Computed values

Am4OBr6 in P63mc, #186, at a temperature of 300 K
functional: r2SCAN+rVV10
phonon thermal conductivity (κ_ph): 0.50 W/(m K)
isotopically pure lattice thermal conductivity: 0.50 W/(m K)
lattice thermal conductivity κ_L for 100 nm grains: 0.41 W/(m K)
lattice thermal diffusivity (D_lat): 0.34 mm²/s
isochoric volumetric heat capacity: 1.45 MJ/(m³ K)
heat-capacity-weighted phonon–phonon linewidth in per cent of frequency: 4.9

La2OSeF2 in P63/m, at 600 K
functional: r2SCAN
lattice thermal conductivity along the a axis: 1.0 W/(m K)
b-axis lattice thermal conductivity: 1.0 W/(m K)
phonon thermal conductivity parallel to c: 2.9 W/(m K)